Calculated properties

UI₂Br₄ (P1̄, no. 2); r2SCAN shifted to the HSE06 gap+SOC; calculated optical absorption onset relative to Eg 0.08 eV; photon energy at which the direct absorption coefficient reaches 10 μm⁻¹ 2.15 eV; optical absorption coefficient for vertical transitions at a wavelength of 589 nm 8.3 per μm; η_max of an ideal 0.5 μm thick solar cell (direct transitions only) 29.0 %
RbV₂IO₈ (C2/m, no. 12); r2SCAN shifted to the HSE06 gap; calculated optical absorption onset relative to Eg 0.42 eV; photon energy at which the direct absorption coefficient reaches 10 μm⁻¹ 2.98 eV; optical absorption coefficient for vertical transitions at a wavelength of 589 nm 0.00 per μm; η_max of an ideal 0.5 μm thick solar cell (direct transitions only) 4.3 %